Calculated properties

r2SCAN run on trigonal Sn5Li13 (space group P-3m1) finished: cell volume (Z = 1) = 323.8 Å³
PBEsol run on hexagonal nickel monotelluride finished: cell volume (Z = 2) = 70.71 Å³, volume per atom = 17.68 Å³
r2SCAN run on tetragonal MgKAs (space group P4/nmm) finished: cell volume (Z = 2) = 160.0 Å³
optB88-vdW run on tetragonal TiScY (space group I4mm) finished: cell volume (6 atoms) = 142.6 Å³, volume per atom = 23.77 Å³
PBEsol run on orthorhombic FeHfSi (space group Pnma) finished: cell volume = 169.3 Å³, number of atoms in the cell = 12, volume per atom = 14.11 Å³
optB88-vdW run on orthorhombic Sn2Si3 (space group Imm2) finished: cell volume (20 atoms) = 526.4 Å³
r2SCAN run on orthorhombic Sn4Mn (space group Fmmm) finished: cell volume (Z = 4) = 506.8 Å³
r2SCAN run on monoclinic Zr2GeO6 (space group C2/c) finished: cell volume = 787.7 Å³, number of atoms in the cell = 72
CHGNet 0.3.0 (machine-learned potential) run on trigonal nickel(II) metaphosphate (space group P-31m) (remark: not the ground state) finished: cell volume = 77.95 Å³, number of atoms in the cell = 9
r2SCAN run on hexagonal Y3NaC2 (space group P6_3/mmc) finished: cell volume (Z = 2) = 288.8 Å³
r2SCAN+U run on tetragonal MnK2P2O7 (space group P-42_1m) finished: cell volume = 367.0 Å³, number of formula units Z = 2, volume per atom = 15.29 Å³
PET-MAD-S 1.6 (machine-learned potential) run on tetragonal BiMgK (space group P4/nmm) finished: cell volume (Z = 2) = 200.8 Å³
r2SCAN run on orthorhombic Ga2TaHf3 (space group Fmm2) finished: cell volume (Z = 4) = 449.8 Å³, volume per atom = 18.74 Å³
r2SCAN run on Pb8Se5S (space group C2/m) finished: cell volume = 827.8 Å³, number of atoms in the cell = 28
r2SCAN run on titanite-type TaAlCaO5 finished: cell volume (Z = 4) = 402.9 Å³, volume per atom = 12.59 Å³
OFR2 run on barringerite (diiron phosphide) finished: cell volume = 97.56 Å³, number of atoms in the cell = 9